Calculated properties

Within r2SCAN meta-GGA, Mo2O8RbTl (space group P-3, trigonal) is found to have a magnetic moment of 0.00 μB/formula unit.
Within r²SCAN+rVV10, HfP (space group P63/mmc, hexagonal) is found to have a magnetic moment of 0.00 μB/formula unit.
CrO7P2Zn (space group P1, triclinic) was studied in r2SCAN meta-GGA (remark: another spin order may be lower), where its magnetic moment equals 4.00 μB/formula unit.
Within r2SCAN meta-GGA, Al15BCo16 (space group C2/m, monoclinic) is found to have a magnetic moment of 0.01 μB/formula unit.
HO10Ru3Sr2 (space group Cm, monoclinic) was studied in r2SCAN meta-GGA, where its magnetic moment equals 3.00 μB/formula unit.
Cu2F6Mn (space group P-3m1, trigonal) was studied in GGA-PBE, where its magnetic moment equals 3.00 μB/formula unit.
Within r2SCAN meta-GGA, CoF7Li2Mn (space group C2/m, monoclinic) (remark: another spin order may be lower) is found to have a magnetic moment of 3.00 μB/formula unit.
Al2Au2Co (space group I4/mmm, tetragonal) was studied in AM05 (remark: another spin order may be lower), where its magnetic moment equals 1.63 μB/formula unit.
FeRuSb (space group F-43m, cubic) was studied in r²SCAN+rVV10, where its magnetic moment equals 3.0 μB/formula unit.
SiTc3 (space group P42/n, tetragonal) was studied in r2SCAN meta-GGA, where its magnetic moment equals 0.00 μB/formula unit.
Ta48AuGe15 (space group P1) was studied in r2SCAN meta-GGA, where its magnetic moment equals 0.00 μB/formula unit.
Within GGA-PBEsol, FePd (space group P63/mmc, hexagonal) (remark: another spin order may be lower) is found to have a magnetic moment of 3.14 μB/formula unit.
IrRhSc2 (space group P4/mmm, tetragonal) was studied in r2SCAN meta-GGA, where its magnetic moment equals 0.00 μB/formula unit.
Within r2SCAN meta-GGA, C2Sn2Zr3 (space group P-3m1, trigonal) is found to have a magnetic moment of 0.00 μB/formula unit.
Within GGA-PBE, As2Fe2K (space group I4/mmm, tetragonal) is found to have a magnetic moment of 0.00 μB/formula unit.
Within r2SCAN meta-GGA, B4CeCo4 (space group P42/nmc, tetragonal) is found to have a magnetic moment of 0.00 μB/formula unit.